DFT results

compound, space group, method, result
Cd3Mg2S5, R3m, PET-OMat-S (machine-learned potential), "unit cell volume (hexagonal axes, 30 atoms) 747.4 Å³; volume per atom 24.91 Å³"
InAlTe2, R3m, r2SCAN+rVV10, unit cell volume (hexagonal axes) 398.8 Å³; number of formula units Z 3
Y2MnIrPb2, P-4m2, GGA-PBEsol, unit cell volume 136.7 Å³; number of atoms in the cell 6; volume per atom 22.79 Å³
wolframite-type GaTaO4, P2/c, PET-OMat-S (machine-learned potential), unit cell volume 132.1 Å³; number of atoms in the cell 12
3R-molybdenum disulfide, -, PBE+rVV10L, "unit cell volume (hexagonal axes, Z = 3) 163.4 Å³"
LaCu2, P6/mmm, GGA-PBEsol, unit cell volume (Z = 1) 59.39 Å³
Li₂Sn, "Fm3̄m, #225", LAK, unit cell volume (Z = 4) 295.6 Å³
La₃GdO₆, "P3m1, #156", r²SCAN, unit cell volume 158.8 Å³; number of atoms in the cell 10
Pt₂Al₃, "I4/mmm, #139", HSE, unit cell volume 147.1 Å³; number of formula units Z 2
CoBeP, "Pnma, #62", r²SCAN, unit cell volume (12 atoms) 126.8 Å³
Ba₂TcH₇, "Cm, #8", vdW-DF3-opt2, unit cell volume 279.3 Å³; number of atoms in the cell 20
GaBSbP, "I2₁2₁2₁, #24", GGA-PBE, unit cell volume 309.4 Å³; number of formula units Z 4; volume per atom 19.34 Å³
rocksaline MgMoN₂, -, r2SCAN+rVV10, unit cell volume (Z = 2) 76.72 Å³
cubic barium stannate, -, rigid-ion Morse (force field), unit cell volume (Z = 1) 70.20 Å³
V₄Al₃, "I4/mmm, #139", MS0, unit cell volume 200.2 Å³; number of atoms in the cell 14
ordered GaSe₀.₅S₀.₅, "R3m, #160", r2SCAN+D3(BJ), "unit cell volume (hexagonal axes, 12 atoms) 275.2 Å³; volume per atom 22.93 Å³"
K₃Au₂I, "P4/mmm, #123", vdW-DF3-opt1, unit cell volume (6 atoms) 188.2 Å³
LaAlF₆, "Fm3̄m, #225", r²SCAN, unit cell volume (Z = 4) 567.6 Å³
VMo7, Im-3m, r²SCAN, unit cell volume (16 atoms) 245.8 Å³
BaZn2As2, P-3m1, PET-OMAD-S (machine-learned potential), unit cell volume 117.5 Å³; number of formula units Z 1
NaLi₄NBr₂, "R3̄m, #166", GGA-PBEsol, unit cell volume (hexagonal axes) 390.7 Å³; number of atoms in the cell 24
RuAl2, Fddd, r²SCAN, unit cell volume (24 atoms) 329.9 Å³
hexagonal close-packed rhodium, -, PET-OMat-S (machine-learned potential), unit cell volume (2 atoms) 28.26 Å³; volume per atom 14.13 Å³
La₃PtCu, "C2/m, #12", PET-OMAD-S (machine-learned potential), unit cell volume 537.2 Å³; number of formula units Z 4; volume per atom 26.86 Å³